DFT results

r²SCAN run on Sc2Co3Ir in R-3m finished: nearest neighbours (Co–Co) = 2.40 Å, nearest neighbours (Co–Ir) = 2.59 Å, nearest neighbours (Sc–Ir) = 2.84 Å
r²SCAN run on AcIn(PO4)2 in P-3 finished: nearest neighbours (P–O) = 1.54 Å, nearest neighbours (In–O) = 2.13 Å, nearest neighbours (Ac–O) = 2.76 Å
r2SCAN+rVV10 run on K5CuSb2 in R-3m finished: nearest neighbours (Cu–Sb) = 2.47 Å, nearest neighbours (K–Sb) = 3.49 Å, nearest neighbours (K–Cu) = 3.50 Å, nearest neighbours (K–K) = 3.68 Å
r²SCAN run on BaLa2Si6 in P6/mmm finished: nearest neighbours (Si–Si) = 2.33 Å, nearest neighbours (La–Si) = 3.31 Å, nearest neighbours (Ba–Si) = 3.34 Å
r²SCAN run on Y8As3Se5 in R-3m finished: nearest neighbours (Y–As) = 2.84 Å, nearest neighbours (Y–Se) = 2.90 Å
r2SCAN+rVV10 run on C5H5N5O5 in C2/c finished: nearest neighbours (H–N) = 1.01 Å, nearest neighbours (C–H) = 1.08 Å, nearest neighbours (O–N) = 1.23 Å, nearest neighbours (C–N) = 1.32 Å, nearest neighbours (C–C) = 1.38 Å
r2SCAN+rVV10 run on CaYInBr6 in P-31c finished: nearest neighbours (Y–Br) = 2.80 Å, nearest neighbours (Ca–Br) = 2.88 Å, nearest neighbours (In–Br) = 3.25 Å
r²SCAN run on La12In3Bi in P4/mmm finished: nearest neighbours (La–In) = 3.58 Å, nearest neighbours (La–Bi) = 3.59 Å, nearest neighbours (La–La) = 3.59 Å
r²SCAN run on Mo2N in Pbcn finished: nearest neighbours (Mo–N) = 2.05 Å
r²SCAN run on Ca2Ag3Au4 in Fmmm finished: nearest neighbours (Ag–Ag) = 2.73 Å, nearest neighbours (Au–Au) = 2.78 Å, nearest neighbours (Ca–Au) = 3.03 Å
r2SCAN+rVV10 run on Au2Se in Pn-3m finished: nearest neighbours (Au–Se) = 2.38 Å
r²SCAN run on LiNbRhIn in F-43m finished: nearest neighbours (Li–In) = 2.73 Å, nearest neighbours (Li–Nb) = 2.73 Å, nearest neighbours (Nb–Rh) = 2.73 Å